TiPt$_{3}$ contact to 6H-SiC(000-1) / r²SCAN / areal energy density of the interface: 0.96 J/m2
Sm$_{2}$Al$_{3}$Ge$_{4}$ [#64] / r²SCAN / intraband plasma frequency: 3.52 eV / RMS Fermi velocity: 6.25 ×10⁵ m/s / λ × ρ$_{0}$: 28.4 ×10⁻¹⁶ Ω m² / minimum plasma frequency: 1.99 eV / plasma frequency along the direction where it is highest: 4.93 eV / ρ × λ (best axis): 18.0 ×10⁻¹⁶ Ω m²
C5H5BF4KNO [Pbcm] / r2SCAN+rVV10 / electron effective mass along c: 9.8 m₀ / electron effective mass along the b axis: 22 m₀
LaSeCl [Pnma] / r2SCAN+rVV10 / B/G: 2.06 / longitudinal sound velocity v$_{L}$: 4.57 km/s / S-wave velocity V$_{S}$: 2.48 km/s / average sound velocity: 2.77 km/s / Debye temperature T$_{D}$: 282 K / lower limit of lattice thermal conductivity: 0.62 W m⁻¹ K⁻¹
SNF$_{3}$ [#62], under an applied pressure of 4 GPa / PBEsol+D3 / calculated band gap: 4.68 eV
Ti$_{6}$Ru$_{7}$Al$_{16}$ [#225] / r²SCAN / modulus of rigidity: 81.9 GPa / Young's modulus of elasticity: 208 GPa / lateral contraction ratio ν: 0.27 / density: 5.38 g/cm³ / bulk modulus of elasticity: 153 GPa / Ranganathan–Ostoja-Starzewski anisotropy index: 0.43
GaSe [P-6m2], As on Se's site, site 2i at 2/3 1/3 0.15, in the growth that favours it most / r2SCAN+rVV10 with HSE06 band edges / E$_{form}$ at the VBM (q = 0): 1.28 eV / E$_{form}$ at the VBM (q = -1): 1.34 eV
Li2ZnSnSeTe3 [Cm] / r²SCAN / ΔH$_{f}$: -0.72 eV atom⁻¹
KCu$_{2}$H$_{3}$Se$_{2}$O$_{10}$ [#12] / r²SCAN / ΔE$_{hull}$: 0.0 meV atom⁻¹ / atomisation energy per atom: 3.71 eV atom⁻¹ / density: 3.95 g/cm³
Tl$_{3}$BSe$_{3}$ [#11] / r2SCAN+rVV10 / rms vibrational amplitude of thallium along a single axis at T = 298 K: 0.193 Å / rms vibrational amplitude of boron along a single axis at T = 298 K: 0.148 Å / rms vibrational amplitude of selenium along a single axis at T = 298 K: 0.171 Å
Cr$_{3}$P [#223] / r²SCAN / modulus of rigidity: 160 GPa / Young's modulus of elasticity: 387 GPa / lateral contraction ratio ν: 0.21 / density: 7.16 g/cm³ / Ranganathan–Ostoja-Starzewski anisotropy index: 0.04 [observed: Cr3P (tetragonal, I-4): density = 6.1 g/cm³]
HZnOF [#62], [100], [010] shear strain component = +1.5% / r²SCAN (remark: without LO-TO splitting) / highest optical phonon frequency at Γ: 3689 cm-1
V5W3O20 [P-1] / r2SCAN+U / electron effective mass at 6° from the a axis: 26 m₀
CdZnO2 [Cmmm], neutral F interstitial, 32-atom cell, from the pure elements / SCAN (remark: doubtful: it includes the strain energy of another functional's geometry) / formation energy E$_{f}$: -1.53 eV
As$_{2}$Se$_{5}$ [#9] / r2SCAN+rVV10 / modulus of rigidity: 6 GPa / Young's modulus of elasticity: 15 GPa
glassy O$_{0.6667}$Ge$_{0.3333}$, Ge-site Re, site-to-site average / HSE (remark: this method missed its lab check; a learned potential made the glass) / vertical (Franck–Condon) 0 → +1 transition level above the VBM: 1.67 eV / vertical CTL (0 → +1) depth from the CBM: 3.56 eV / vertical (Franck–Condon) 0 → -1 transition level above the VBM: 5.49 eV / vertical CTL (0 → -1) depth from the CBM: -0.22 eV / vertical (Franck–Condon) -1 → 0 transition level above the VBM: 2.99 eV / vertical CTL (-1 → 0) depth from the CBM: 2.25 eV